PBEsol+DMFT gives FeCo<sub>3</sub>B<sub>4</sub> in Cm an electronic specific-heat coefficient γ of 16.736 mJ/(mol K²).

PET-OMat, harmonic, at constant volume, on a structure that the potential relaxed and DFT didn't gives Hf3O5 in P21 a harmonic vibrational heat capacity at T = 298 K using a machine-learning force field (MLFF) of 156.0 J/(mol K).

r2SCAN, harmonic gives Zr<sub>2</sub>As<sub>3</sub>Se in P4mm an ω<sub>upper</sub>/ω<sub>lower</sub> of the lowest phonon gap (r2SCAN, 1 if none) of 1, a zero-point vibrational energy (ZPVE) from the r2SCAN meta-GGA of 30.3 meV/atom and a r2SCAN vibrational entropy at 298 K of 195.6 J/(mol K).

r2SCAN+U+rVV10 predicts that FeCl<sub>3</sub>F<sub>4</sub> in P-1 has a convex hull distance ΔE<sub>hull</sub> of 74 meV/atom, a DOS at the Fermi level of 0.27 per eV per atom, a bare Sommerfeld coefficient of 5.04 mJ/(mol K²) and a volumetric mass density of 2.69 g/cm3.

r2SCAN, harmonic, at constant volume gives LaCuAl<sub>3</sub> in I4mm a r2SCAN harmonic phonon heat capacity at 298 K of 114.0 J/(mol K).

PBEsol+DMFT predicts that Ta<sub>2</sub>HfVN<sub>4</sub> in P4mm (at the lattice parameters of Ta<sub>2</sub>NbVN<sub>4</sub>) has an electronic specific-heat coefficient γ of 12.480 mJ/(mol K²).

PBEsol+DMFT gives CoIn<sub>2</sub> in I4/mcm an electronic specific-heat coefficient γ of 6.147 mJ/(mol K²).

r2SCAN predicts that CeOs<sub>2</sub> in Fd-3m has a convex hull distance ΔE<sub>hull</sub> of 15 meV/atom, a cohesive energy E<sub>c</sub> of 6.96 eV atom⁻¹, a DOS at the Fermi level of 0.90 per eV per atom, a bare Sommerfeld coefficient of 6.36 mJ/(mol K²), a volumetric mass density of 15.81 g/cm3 and a DFT+SOC formation energy of -0.252 eV atom⁻¹. When CeOs2 (Fd-3m) is measured, the Sommerfeld coefficient is 24 mJ/(mol K²) (MgCu2 type).